## Pb(HF2)F3 in C2/c
r²SCAN+rVV10 shifted to the HSE06 gap results
direct absorption onset at α = 1 μm⁻¹: 4.57 eV
theoretical absorption onset relative to the band gap: 0.24 eV
direct absorption onset at α = 10 μm⁻¹: 5.18 eV
α at 589 nm (direct transitions only): 0.00 per μm
ideal solar cell efficiency for a 0.5 μm thick absorber with direct absorption only: 0.0 %

## LiSrMoF6 in P312
r²SCAN+U shifted to the HSE06 gap results
direct absorption onset at α = 1 μm⁻¹: 7.57 eV
theoretical absorption onset relative to the band gap: 3.01 eV
direct absorption onset at α = 10 μm⁻¹: 8.47 eV
α at 589 nm (direct transitions only): 0.00 per μm
ideal solar cell efficiency for a 0.5 μm thick absorber with direct absorption only: 0.0 %

## BaAl4Se7 in Pc
r²SCAN+rVV10 shifted to the HSE06 gap results
direct absorption onset at α = 1 μm⁻¹: 3.74 eV
theoretical absorption onset relative to the band gap: 0.40 eV
direct absorption onset at α = 10 μm⁻¹: 4.19 eV
α at 589 nm (direct transitions only): 0.00 per μm
ideal solar cell efficiency for a 0.5 μm thick absorber with direct absorption only: 0.6 %

## K3Ni2SbO6 in C2/m
r²SCAN+U shifted to the HSE06 gap results
direct absorption onset at α = 1 μm⁻¹: 5.03 eV
theoretical absorption onset relative to the band gap: 0.80 eV
direct absorption onset at α = 10 μm⁻¹: 5.22 eV
α at 589 nm (direct transitions only): 0.00 per μm
ideal solar cell efficiency for a 0.5 μm thick absorber with direct absorption only: 0.0 %

## KZnFeF6 in Imma
r²SCAN+U shifted to the HSE06 gap results
direct absorption onset at α = 1 μm⁻¹: 4.78 eV
theoretical absorption onset relative to the band gap: 0.31 eV
direct absorption onset at α = 10 μm⁻¹: 6.04 eV
α at 589 nm (direct transitions only): 0.00 per μm
ideal solar cell efficiency for a 0.5 μm thick absorber with direct absorption only: 0.0 %

## Tb3Si2O6Cl5 in C2/m
r²SCAN shifted to the HSE06 gap results
remark: 4f levels left out
direct absorption onset at α = 1 μm⁻¹: 6.42 eV
theoretical absorption onset relative to the band gap: 0.24 eV
direct absorption onset at α = 10 μm⁻¹: 6.76 eV
α at 589 nm (direct transitions only): 0.00 per μm
ideal solar cell efficiency for a 0.5 μm thick absorber with direct absorption only: 0.0 %

## LaBiGeO5 in Pbca
r²SCAN shifted to the HSE06 gap+SOC results
direct absorption onset at α = 1 μm⁻¹: 4.69 eV
theoretical absorption onset relative to the band gap: 0.19 eV
direct absorption onset at α = 10 μm⁻¹: 4.86 eV
α at 589 nm (direct transitions only): 0.00 per μm
ideal solar cell efficiency for a 0.5 μm thick absorber with direct absorption only: 0.0 %

## Ra2Sc2O5 in Pbam
r²SCAN shifted to the HSE06 gap results
direct absorption onset at α = 1 μm⁻¹: 4.64 eV
theoretical absorption onset relative to the band gap: 0.63 eV
direct absorption onset at α = 10 μm⁻¹: 5.20 eV
α at 589 nm (direct transitions only): 0.00 per μm
ideal solar cell efficiency for a 0.5 μm thick absorber with direct absorption only: 0.0 %